Calculated properties

r²SCAN+U run on Ca₂CoWO₆ in P2₁/c, temp. 300 K finished: upper cut-off frequency enclosing 50% of the integrated spectral thermal conductivity κ(ω) for 100 nm grains = 81 1/cm, upper cut-off frequency enclosing 90% of the integrated spectral thermal conductivity κ(ω) for 100 nm grains = 270 1/cm